Formula, Symmetry, System, Functional, Remark, Result
In5P3S3, Pmm2, -, r2SCAN+rVV10, -, F_vib(50 K) 36 meV/atom; F_vib(100 K) 31 meV/atom; F_vib(200 K) 12 meV/atom; F_vib(298 K) -18 meV/atom; F_vib(600 K) -150 meV/atom; F_vib(1000 K) -385 meV/atom
3R-MoSeS, R3m, holes, r2SCAN + spin-orbit coupling, "The undoped crystal's own electrons and holes change the coefficient by 10 μV/K or more up to 10¹⁸ per cm³ at 900 K, and the second set's often at heavier doping and lower temperature too. Those values hang on the gap, and on giving electrons and holes the same relaxation time. r2SCAN usually makes a gap too narrow. HSE06 gives these bands a gap of 1.34 eV", thermoelectric power (TEP) at 900 K with doping of 1e+18 per cubic centimetre 338 μV K⁻¹; thermoelectric power (TEP) at 900 K with doping of 1e+19 per cubic centimetre 412 μV K⁻¹; thermoelectric power (TEP) at 900 K with doping of 1e+20 per cubic centimetre 226 μV K⁻¹; thermoelectric power (TEP) at 900 K with doping of 1e+21 per cubic centimetre 85 μV K⁻¹
a-Ge18Si8.7La8O65.3, -, -, r2SCAN meta-GGA, a learned potential made the glass, dielectric constant κ (static) 9.774
GdTiO3, Pnma, "(100) surface, ending in 2 O over Gd", r2SCAN meta-GGA, -, outward displacement of the outermost O atoms relative to the slab centre -0.22 Å
InB4Sb5, Imm2, "(100) surface plane, 3.7 Å slab", HSE06 hybrid DFT, -, calculated direct band gap 1.609 eV
VCr2Pd9, P4/mmm, -, r2SCAN meta-GGA, -, density of states at the Fermi level 1.03 per eV per atom
Y6GeAs2Te3, C2/m, -, r2SCAN+rVV10, -, "optical dielectric constant (real part, 633 nm) 7.2; imaginary part of the dielectric constant at a wavelength of 633 nm 7.0"
BaSm2NiO5, Immm, -, r2SCAN+U and HSE06, -, "ω_LO,max 759 1/cm"